First-principles data

DFT (r2SCAN) gives C15 YbCo2 a constant-volume heat capacity at 50 K of 26.7 J/(mol K), a constant-volume heat capacity at 100 K of 52.8 J/(mol K), a constant-volume heat capacity at 200 K of 68.1 J/(mol K), a constant-volume heat capacity at 298 K of 71.7 J/(mol K), a constant-volume heat capacity at 600 K of 74.1 J/(mol K) and a constant-volume heat capacity at 1000 K of 74.4 J/(mol K). PBEsol+DMFT gives Ni3AgCu2Sn2 (space group Pm) a Sommerfeld parameter γ of 11.392 mJ/(mol K²). PBEsol+DMFT gives a (110) thin film of IrCoCuAl (about 8 Å thick) a Sommerfeld parameter γ of 31.332 mJ/(mol K²). PBEsol+DMFT predicts that CoPt2Cu2 (space group P-3m1) (-2.4% uniaxial strain along [0001]) has a Sommerfeld parameter γ of 62.55 mJ/(mol K²). r²SCAN+U gives MnAlCrO4 spinel (space group Imma) a vibrational contribution to the entropy at 50 K of 2.8 J/(mol K), a vibrational contribution to the entropy at 100 K of 16.1 J/(mol K), a vibrational contribution to the entropy at 200 K of 57.4 J/(mol K), a vibrational contribution to the entropy at 298 K of 100.8 J/(mol K), a vibrational contribution to the entropy at 600 K of 200.9 J/(mol K) and a vibrational contribution to the entropy at 1000 K of 285.6 J/(mol K). PBEsol+DMFT gives Co2PtNi (space group I4/mmm) (-2% biaxial strain in the (100) plane) a Sommerfeld parameter γ of 72.48 mJ/(mol K²). PBEsol+DMFT gives LaAgNiZn (space group R3m) a Sommerfeld parameter γ of 7.128 mJ/(mol K²). r²SCAN+rVV10 predicts that Hg2GePo4 (space group I-4) has an energy above the convex hull of 25 meV/atom, a cohesive energy of 2.20 eV/atom, a total density of states (TDOS) at EF of 0.007 per eV per atom, an unrenormalised electronic heat capacity coefficient of 0.119 mJ/(mol K²), a theoretical density of 8.84 g/cm³ and a formation energy E_f calculated with spin–orbit coupling (SOC) of 0.022 eV/atom.